Li3PtSi (P6_3/mmc, No. 194); DFT (r2SCAN); formation enthalpy: -0.60 eV per atom
Rh3Ru (Pm-3m, No. 221); DFT (PBEsol); calculated energy band gap: 0.00 eV
CdO3Sn (Cm, No. 8), +1% biaxial strain in the (100) plane; HSE06@PBE; calculated energy band gap: 1.78 eV; vs measured: unstrained CdO3Sn (perovskite): band gap 3.0 eV
body-centered cubic Mo, at 5 GPa; PW91+SOC; mean density of states in a window of roughly ±0.2 eV centred on E_F: 0.620 states/eV per atom; average Fermi velocity: 8.077 10⁵ m/s
Al3AuGa2 (P4/nmm, No. 129), no spin; DFT (r2SCAN); mean atomic volume: 17.8 Å³ per atom
HO6VW (P1, No. 1); DFT (r2SCAN); mean atomic volume: 11.3 Å³ per atom
AgAlPtRu (F-43m, No. 216); AM05; mean density of states in a window of roughly ±0.2 eV centred on E_F: 0.920 states/eV per atom; average Fermi velocity: 3.341 10⁵ m/s
La2O2Se (P-3m1, No. 164), +2.25% uniaxial strain along [0001]; BLYP; m_e*: 0.88 m_e